Calculated properties

When Rb3Ho2TmTe6 (C2/m) is calculated with r²SCAN+rVV10, the conventional cell volume (24 atoms) is 866.9 Å³.
We ran r2SCAN on CH3NH3Na2InSi(BF4)2F6 (#1) and found that its conventional cell volume (Z = 1) is 359.0 Å³.
We ran AM05 on NiAg2Zn (#123) and found that its unit cell volume is 56.62 Å³ and its number of formula units Z is 1.
We ran r2SCAN on RbNaCdSe2 (I-4m2) and found that its unit cell volume is 293.8 Å³ and its number of formula units Z is 2.
When ZnGa2AlAs4 (#121) is calculated with r2SCAN, the volume of the conventional unit cell is 362.4 Å³ and the number of formula units Z is 2.
We ran MACE-MPA-0 (machine-learned potential) on Li2ZrGeN2O2 (#25) and found that its cell volume is 82.82 Å³, its number of atoms in the cell is 8 and its volume per atom is 10.35 Å³.
We ran r²SCAN+U on Mn5Sb(PO4)6 (#1) and found that its unit-cell volume (36 atoms) is 448.9 Å³ and its volume per atom is 12.47 Å³.
We ran MACE-MPA-0 (machine-learned potential) on KCu3O2 (R-3m) and found that its cell volume (hexagonal axes, Z = 3) is 314.6 Å³.
We ran MACE-MPA-0 (machine-learned potential) on CaGe2O5 (P-1) (remark: doubtful) and found that its unit cell volume is 190.3 Å³ and its number of formula units Z is 2.
When MgHgSe2 (#122) is calculated with r²SCAN+rVV10, the cell volume V is 438.9 Å³ and the number of formula units Z is 4.
When TlAgTe2 (#119) is calculated with r²SCAN+D4, the unit cell volume (8 atoms) is 234.8 Å³.
We ran PET-OMat-S (machine-learned potential) on Co2PdNi3As3 (#38) and found that its unit-cell volume is 230.6 Å³, its number of formula units Z is 2 and its volume per atom is 12.81 Å³.
We ran r²SCAN+rVV10 on RbKGe2Cl6 (#6) and found that its unit-cell volume is 286.1 Å³ and its number of formula units Z is 1.
We ran r2SCAN on IrCu3 (I4132) and found that its unit-cell volume (32 atoms) is 393.3 Å³ and its volume per atom is 12.29 Å³.
When CrCo3S6 (#148) is calculated with PBEsol, the unit cell volume (hexagonal axes, 30 atoms) is 422.6 Å³.
When Li2MgSnSe4 (#82) is calculated with HSE06, the unit cell volume is 413.5 Å³ and the number of formula units Z is 2.
When Sn3ZnO4 (#2) is calculated with LDA+U, the conventional cell volume (16 atoms) is 262.1 Å³ and the volume per atom is 16.38 Å³.
We ran optB88-vdW on stannite Cu2ZnGeS4 and found that its volume of the unit cell is 310.4 Å³ and its number of formula units Z is 2.
When Cs2LiMn3F12 (#166) is calculated with r2SCAN, the conventional cell volume (hexagonal axes, 54 atoms) is 821.3 Å³.
We ran r²SCAN+rVV10 on Tl2CeAcS4 (#10) and found that its volume of the conventional unit cell (Z = 1) is 236.0 Å³.
When Sc3Zr2N5 (Immm) is calculated with r2SCAN, the cell volume V (20 atoms) is 232.6 Å³ and the volume per atom is 11.63 Å³.
When Sr2TiRuO6 (Fm-3m) is calculated with HSE06, the cell volume is 474.6 Å³ and the number of atoms in the cell is 40.
When NaTlGeF6 (#216) is calculated with PBE, the unit cell volume is 600.0 Å³ and the number of formula units Z is 4.
We ran r²SCAN+D3(BJ) on Cd5S2Se2Te (#119) and found that its volume of the conventional unit cell is 561.9 Å³ and its number of formula units Z is 2.